Calculated properties

- LaCrZr2N4 (Cmcm): r2SCAN energy above hull 64 meV/atom, cohesive energy 6.27 eV/atom, states at Fermi level 0.25 per eV per atom, unenhanced Sommerfeld coefficient 4.72 mJ/(mol K²), density 6.82 g/cm³
- CsCl-type FeSi: r2SCAN vibrational entropy (50 K) 0.6 J/(mol K), vibrational entropy (100 K) 5.0 J/(mol K), vibrational entropy (200 K) 21.2 J/(mol K), vibrational entropy (298 K) 36.2 J/(mol K), vibrational entropy (600 K) 67.6 J/(mol K), vibrational entropy (1000 K) 92.2 J/(mol K) [measured: FeSi (ε, P213): standard entropy 11 cal/(mol K) (298 K)]
- Ga4CO4 (Cmc21): r2SCAN vibrational entropy (50 K) 9.9 J/(mol K), vibrational entropy (100 K) 40.5 J/(mol K), vibrational entropy (200 K) 108.0 J/(mol K), vibrational entropy (298 K) 166.5 J/(mol K), vibrational entropy (600 K) 297.0 J/(mol K), vibrational entropy (1000 K) 405.0 J/(mol K)
- La3RhIn5 (P-62m): r2SCAN energy above hull 0.0 meV/atom, cohesive energy 3.98 eV/atom, states at Fermi level 0.47 per eV per atom, unenhanced Sommerfeld coefficient 9.90 mJ/(mol K²), density 7.53 g/cm³